CaMg$_{7}$Ni$_{5}$ (Imm2) was studied in r2SCAN, where its imaginary part of the interband dielectric function at 0.5 eV equals 98, its imaginary part of the interband dielectric function at 0.75 eV equals 46, its imaginary part of the interband dielectric function at 1 eV equals 29, its imaginary part of the interband dielectric function at 1.25 eV equals 23, its imaginary part of the interband dielectric function at 1.5 eV equals 21 and its imaginary part of the interband dielectric function at 2 eV equals 14.
Ba$_{2}$(C$_{3}$O$_{3}$N$_{3}$)(OCN) (P$\bar{1}$) was studied in r2SCAN, where its average Bader volume per Ba atom equals 24.8 Å3, its average Bader volume per C atom equals 4.7 Å3, its average Bader volume per O atom equals 15.5 Å3 and its average Bader volume per N atom equals 15.5 Å3.
Zr$_{2}$Mg (I4/mmm) (using the Zr$_{2}$Cd cell parameters) was studied in r2SCAN, where its lowest Γ-point phonon frequency excluding acoustic modes (imaginary reported as negative) equals 136.1 cm^-1, its basal-plane resistivity due to electron-phonon scattering at room temperature equals 45.21 μΩ-cm, its c-axis electron-phonon resistivity at room temperature equals 82.28 μΩ-cm, its λ$_{ep}$ equals 0.666 and its electron mean free path λ (300 K) equals 3.745 nm.
Within r2SCAN+rVV10, cubic LaS (100) deposited on L21 Co$_{2}$MnGe (100) is found to have an interfacial work of separation of 2.13 J m⁻², a closest atomic contact across the interface of 2.20 Å and an interfacial contact potential of -2.16 eV.
Within LDA, Mg$_{2}$AuInS$_{4}$ (I$\bar{4}$2m) (remark: doubtful: it includes the strain energy of another functional's geometry) is found to have a formation energy of -0.9 eV atom⁻¹.
Within PBEsol, PbGe$_{2}$Si$_{5}$ (I$\bar{4}$2m) is found to have a formation energy of 0.1 eV atom⁻¹.
Within r2SCAN+SOC, free carriers (electrons) in BaAg$_{2}$SiTe$_{2}$Se$_{2}$ (C2) (remark: The undoped crystal's own electrons and holes change the coefficient by 10 μV/K or more up to 10¹⁸ per cm³ at 600 K and up to 10¹⁹ at 900 K, and the second set's often at heavier doping and lower temperature too. Those values hang on the gap, and on giving electrons and holes the same relaxation time. r2SCAN usually makes a gap too narrow. HSE06 gives these bands a gap of 0.93 eV) is found to have a highest power factor normalised by the relaxation time at room temperature of 4.6 ×10¹⁰ W/(m K² s), a highest power factor normalised by the relaxation time at 600 K of 14 ×10¹⁰ W/(m K² s) and a highest power factor normalised by the relaxation time at 900 K of 22 ×10¹⁰ W/(m K² s).
Zr$_{2}$RhAs (Amm2) was studied in r2SCAN, where its V$_{zz}$ at the Rh nucleus equals 5.27 ×10²¹ V/m², its EFG asymmetry (Rh) equals 0.56, its V$_{zz}$ at the As nucleus equals -4.79 ×10²¹ V/m², its EFG asymmetry (As) equals 0.53, its As quadrupolar coupling constant C$_{Q}$ (absolute value) equals 36.1 MHz and its highest ν$_{NQR}$(As) equals 18.8 MHz.
Within r2SCAN+rVV10 shifted to the HSE06 gap, Na3La2CeTe6 (C2/m) is found to have a computed optical absorption onset relative to E$_{g}$ of 1.16 eV, an E$_{onset}$ (direct absorption, α = 10/μm) of 3.71 eV, an absorption coefficient at 589 nm from direct transitions of 0.00 per μm and an ideal solar cell efficiency for a 0.5 μm thick absorber with direct absorption only of 4.5 %.
La$_{3}$Rh$_{2}$Zn$_{4}$ (C2/m) was studied in r2SCAN, where its small-sphere absorption in water over the 400–700 nm range equals 18 μm²/μm³ and its small-sphere absorption in water over the 700–1350 nm range equals 5.5 μm²/μm³.
Within phonons at Γ and the response to a field (r2SCAN+rVV10), AgAlTe$_{2}$ (I$\bar{4}$2d) (temperature: 600, bands: hse06, carriers: holes, doping: 19) is found to have a DC dielectric constant specified in the AMSET settings of 9.4 and an effective polar-optical-phonon (POP) energy of 29 meV.
a (101)-oriented Tl$_{2}$TiO$_{3}$ surface (Pnma) was studied in RPBE (remark: relaxed again into space group Cmcm, with a volume 11% larger than its try's), where its DFT (RPBE) adsorption energy for H* equals 1.00 eV.